At the RPA@PBEsol level, the Hf-Mn-Al compound Hf$_{2}$Mn$_{4}$Al$_{3}$ (P$\bar{3}$m1) (spin polarization neglected) (remark: doubtful: it includes the strain energy of another functional's geometry) shows an energy relative to the ferromagnetic start of 98.12 meV per Mn atom.